First-principles data

At the r2SCAN with HSE06 band edges level, a substitutional P impurity at the N site in cubic hafnium(IV) nitride (I-43d) (in equilibrium with the phases into which the crystal would decompose) shows a midgap formation energy of 6.09 eV.
According to r2SCAN+rVV10 with HSE06 band edges, a substitutional S impurity at the P site in AsP5 (Cm) (site 2a at 0.26 0 0.14, in the growth that favours it most) has a midgap formation energy of 1.03 eV.
According to r2SCAN with HSE06 band edges, a substitutional F impurity at the O site in SrZnSn(PO4)2 (P-1) (site 2i at 0.17 0.49 0.39, in the growth that favours it most) has a midgap formation energy of 1.66 eV.
According to r2SCAN with HSE06 band edges, F on Te's site in Cu2Al2TeSe3 (C2) (in the growth that favours it most) has a midgap formation energy of 2.24 eV.
According to r2SCAN with HSE06 band edges, Ru vacancy in RuSbS (P21/c) (in the growth that favours it most) (remark: further charges may be stable) has a midgap formation energy of 2.26 eV.
At the r2SCAN+rVV10 with HSE06 band edges level, a substitutional Cl impurity at the O site in C15H10CdO6 (P2/c) (site 2e at 0 0.51 0.25, in equilibrium with the phases into which the crystal would decompose) (remark: further charges may be stable) shows a midgap formation energy of 1.57 eV.
According to r2SCAN+rVV10 with HSE06 band edges, a Se vacancy in AgScP2Se6 (P-31c) (in the growth that favours it most) (remark: further charges may be stable) has a midgap formation energy of 1.01 eV.
At the r2SCAN with HSE06 band edges level, the H interstitial in Sr6Y2Ga4O15 (C2) (in the growth that favours it most) shows a midgap formation energy of 0.18 eV.
At the r2SCAN+rVV10 with HSE06 band edges level, a substitutional Li impurity at the Zn site in MgZnTe2 (P-4m2) (in the growth that favours it most) (remark: further charges may be stable) shows a midgap formation energy of 0.02 eV.
At the r2SCAN+rVV10 with HSE06 band edges level, a Se-on-Ge antisite defect in K4GeSe4 (P-43n) (site 2a at 0 0 0, in the growth that favours it most) (remark: further charges may be stable) shows a midgap formation energy of 1.19 eV.
According to r2SCAN with HSE06 band edges, F on O's site in Sr2ScTaO6 (P21/c) (site 4e at 0.2 0.01 0.26, in the growth that favours it most) (remark: further charges may be stable) has a midgap formation energy of -0.86 eV.
According to r2SCAN+rVV10 with HSE06 band edges, N on Se's site in wurtzite CdSe (P63mc) (in the growth that favours it most) (remark: further charges may be stable) has a midgap formation energy of 2.93 eV.
According to r2SCAN+rVV10 with HSE06 band edges, a substitutional La impurity at the Hg site in HgCd3Te4 (P-4m2) (in the growth that favours it most) has a midgap formation energy of 1.36 eV.
At the r2SCAN+rVV10 with HSE06 band edges level, a Cu-on-La antisite defect in La3CuSnSe7 (P63) (in the growth that favours it most) shows a midgap formation energy of 1.29 eV.
According to r2SCAN with HSE06 band edges, a substitutional Si impurity at the Ga site in β-GaAlO3 (in the growth that favours it most) has a midgap formation energy of -0.46 eV.
At the r2SCAN+rVV10 with HSE06 band edges level, P on In's site in In2AsP (P-4m2) (in the growth that favours it most) shows a midgap formation energy of 1.42 eV.
According to r2SCAN+rVV10 with HSE06 band edges, a substitutional Cl impurity at the S site in Ba3TiS5 (I4/mcm) (site 4c at 0 0 0, in the growth that favours it most) has a midgap formation energy of -0.63 eV.
According to r2SCAN with HSE06 band edges, a substitutional Mg impurity at the Al site in grossite calcium dialuminate (site 8f at 0.12 0.44 0.74, in the growth that favours it most) (remark: further charges may be stable) has a midgap formation energy of 0.66 eV.
According to r2SCAN with HSE06 band edges, a Dy vacancy in Ba2DySbO6 (Fm-3m) (in the growth that favours it most) (remark: further charges may be stable) has a midgap formation energy of -0.42 eV.
According to r2SCAN with HSE06 band edges, Ba on Rb's site in RbZn(HSeO3)2Cl (P2/c) (in the growth that favours it most) (remark: further charges may be stable) has a midgap formation energy of 1.09 eV.
According to r2SCAN+rVV10 with HSE06 band edges, a substitutional Al impurity at the Ti site in Ba2TiS4 (P21/m) (in the growth that favours it most) has a midgap formation energy of 0.12 eV.
According to r2SCAN+rVV10 with HSE06 band edges, a substitutional O impurity at the Sb site in wurtzite gallium antimonide (P63mc) (in the growth that favours it most) (remark: further charges may be stable) has a midgap formation energy of 2.51 eV.
At the r2SCAN with HSE06 band edges level, Sn on In's site in chalcopyrite InGaP2 (I-42d) (in the growth that favours it most) (remark: further charges may be stable) shows a midgap formation energy of 0.20 eV.
According to r2SCAN with HSE06 band edges, Ag vacancy in Ag2ZnGeSe4 (I-4) (site 2c at 0 0.5 0.25, in the growth that favours it most) has a midgap formation energy of 0.19 eV.
At the r2SCAN with HSE06 band edges level, a substitutional Cl impurity at the O site in β-beryllium oxide (in the growth that favours it most) shows a midgap formation energy of 2.69 eV.
At the r2SCAN+rVV10 with HSE06 band edges level, a Te vacancy in Ag2HgSnTe2Se2 (C2) (in the growth that favours it most) (remark: further charges may be stable) shows a midgap formation energy of 1.33 eV.
At the r2SCAN with HSE06 band edges level, the H interstitial in huntite CaMg3(CO3)4 (in the growth that favours it most) shows a midgap formation energy of 2.00 eV.
According to r2SCAN with HSE06 band edges, interstitial H in GaAl2N3 (Cc) (in the growth that favours it most) has a midgap formation energy of 2.06 eV.
At the r2SCAN+rVV10 with HSE06 band edges level, a Zr vacancy in CsKZrS3 (C2/c) (in the growth that favours it most) (remark: further charges may be stable) shows a midgap formation energy of 1.53 eV.
According to r2SCAN with HSE06 band edges, P on Si's site in α-Si3N4 (P31c) (site 6c at 0.09 0.83 0.29, in the growth that favours it most) (remark: further charges may be stable) has a midgap formation energy of 1.33 eV.
At the r2SCAN with HSE06 band edges level, a Nd-on-Bi antisite defect in NdBi2O4I (P4/mmm) (in the growth that favours it most) (remark: Its formation energy is below zero at every Fermi level, so either the crystal takes up this defect in bulk, or a competing phase that would limit it isn't listed) shows a midgap formation energy of -0.14 eV.
According to r2SCAN+rVV10 with HSE06 band edges, a P vacancy in zinc-blende indium phosphide (in the growth that favours it most) (remark: further charges may be stable) has a midgap formation energy of 2.00 eV.